{"formula": "Heusler UNi2In", "xc": "r²SCAN", "PDOS(EF) of uranium 6d orbitals per eV per atom of U": 0.66, "PDOS(EF) of uranium 5f orbitals per eV per atom of U": 2.03, "PDOS(EF) of nickel 3d orbitals per eV per atom of Ni": 0.71, "PDOS(EF) of indium 5s orbitals per eV per atom of In": 0.007, "PDOS(EF) of indium 5p orbitals per eV per atom of In": 0.55}
{"formula": "Fe3RhAs4", "sg": "Pm", "xc": "r²SCAN", "PDOS(EF) of iron 3d orbitals per eV per atom of Fe": 0.62, "PDOS(EF) of rhodium 4d orbitals per eV per atom of Rh": 0.31, "PDOS(EF) of arsenic 4s orbitals per eV per atom of As": 0.024, "PDOS(EF) of arsenic 4p orbitals per eV per atom of As": 0.14}
{"formula": "Mg5InBi4", "sg": "C2/m", "xc": "r2SCAN+rVV10", "PDOS(EF) of indium 5s orbitals per eV per atom of In": 0.39, "PDOS(EF) of indium 5p orbitals per eV per atom of In": 0.045, "PDOS(EF) of bismuth 6s orbitals per eV per atom of Bi": 0.009, "PDOS(EF) of bismuth 6p orbitals per eV per atom of Bi": 0.18}
{"formula": "CaLaPdSn2", "sg": "C2/m", "xc": "r²SCAN", "PDOS(EF) of calcium 3d orbitals per eV per atom of Ca": 0.24, "PDOS(EF) of lanthanum 5d orbitals per eV per atom of La": 0.65, "PDOS(EF) of lanthanum 4f orbitals per eV per atom of La": 0.075, "PDOS(EF) of palladium 4d orbitals per eV per atom of Pd": 0.23, "PDOS(EF) of tin 5s orbitals per eV per atom of Sn": 0.015, "PDOS(EF) of tin 5p orbitals per eV per atom of Sn": 0.41}
{"formula": "LuCu4Al8", "sg": "I4/mmm", "xc": "r²SCAN", "PDOS(EF) of lutetium 5d orbitals per eV per atom of Lu": 0.55, "PDOS(EF) of lutetium 4f orbitals per eV per atom of Lu": 0.002, "PDOS(EF) of copper 3d orbitals per eV per atom of Cu": 0.071, "PDOS(EF) of aluminum 3p orbitals per eV per atom of Al": 0.18}
{"formula": "Pd5Cu2Au5", "sg": "C2/m", "xc": "r²SCAN", "PDOS(EF) of palladium 4d orbitals per eV per atom of Pd": 0.50, "PDOS(EF) of copper 3d orbitals per eV per atom of Cu": 0.13, "PDOS(EF) of gold 5d orbitals per eV per atom of Au": 0.13}
{"formula": "Sr2GaSbAs", "sg": "P21/m", "xc": "r2SCAN+rVV10", "PDOS(EF) of strontium 4d orbitals per eV per atom of Sr": 0.38, "PDOS(EF) of gallium 4s orbitals per eV per atom of Ga": 0.13, "PDOS(EF) of gallium 4p orbitals per eV per atom of Ga": 0.50, "PDOS(EF) of antimony 5s orbitals per eV per atom of Sb": 0.052, "PDOS(EF) of antimony 5p orbitals per eV per atom of Sb": 0.32, "PDOS(EF) of arsenic 4s orbitals per eV per atom of As": 0.007}
{"formula": "RhPdPt2", "sg": "R-3m", "xc": "r²SCAN", "PDOS(EF) of rhodium 4d orbitals per eV per atom of Rh": 1.51, "PDOS(EF) of palladium 4d orbitals per eV per atom of Pd": 0.92, "PDOS(EF) of platinum 5d orbitals per eV per atom of Pt": 0.99}
{"formula": "PdRh2Te6", "sg": "P-31m", "xc": "r2SCAN+rVV10", "PDOS(EF) of palladium 4d orbitals per eV per atom of Pd": 0.13, "PDOS(EF) of rhodium 4d orbitals per eV per atom of Rh": 0.28, "PDOS(EF) of tellurium 5s orbitals per eV per atom of Te": 0.015, "PDOS(EF) of tellurium 5p orbitals per eV per atom of Te": 0.45}
{"formula": "Y5Pt2Sb", "sg": "I4/mcm", "xc": "r²SCAN", "PDOS(EF) of yttrium 4d orbitals per eV per atom of Y": 0.87, "PDOS(EF) of platinum 5d orbitals per eV per atom of Pt": 0.13, "PDOS(EF) of antimony 5s orbitals per eV per atom of Sb": 0.015, "PDOS(EF) of antimony 5p orbitals per eV per atom of Sb": 0.13}
{"formula": "TiIrPdZn", "sg": "I-4m2", "xc": "r²SCAN", "PDOS(EF) of titanium 3d orbitals per eV per atom of Ti": 0.63, "PDOS(EF) of iridium 5d orbitals per eV per atom of Ir": 0.19, "PDOS(EF) of palladium 4d orbitals per eV per atom of Pd": 0.12, "PDOS(EF) of zinc 3d orbitals per eV per atom of Zn": 0.009}
{"formula": "La2Zn6Ga3", "sg": "P-62m", "xc": "r²SCAN", "PDOS(EF) of lanthanum 5d orbitals per eV per atom of La": 0.91, "PDOS(EF) of lanthanum 4f orbitals per eV per atom of La": 0.12, "PDOS(EF) of zinc 3d orbitals per eV per atom of Zn": 0.016, "PDOS(EF) of gallium 4s orbitals per eV per atom of Ga": 0.019, "PDOS(EF) of gallium 4p orbitals per eV per atom of Ga": 0.64}